{"formula": "fluorite-type silica", "xc": "PBE", "unit cell volume [Å³]": 97.03, "number of atoms in the cell": 12, "volume per atom [Å³]": 8.086}
{"formula": "monoclinic K4 La1 Nb5 O15", "sg": "C2/m", "xc": "r²SCAN", "unit cell volume (Z = 2) [Å³]": 644.5, "volume per atom [Å³]": 12.89}
{"formula": "rhombohedral Na2 Nb1 O6 Ta1", "sg": "R3", "xc": "PBE", "volume of the unit cell (hexagonal axes, 30 atoms) [Å³]": 368.7}
{"formula": "hexagonal As4 Mg1 Rh6", "sg": "P-6m2", "xc": "PBE", "unit cell volume [Å³]": 170.5, "number of formula units Z": 1, "volume per atom [Å³]": 15.50}